Computed values

According to r2SCAN, tetragonal Pt2ScY [#123] has an average interband dielectric loss factor ε″ over the 800–2500 nm band of 9.7. According to r2SCAN, rhombohedral Al4CuPd3 [#146] has an average interband dielectric loss factor ε″ over the 800–2500 nm band of 25.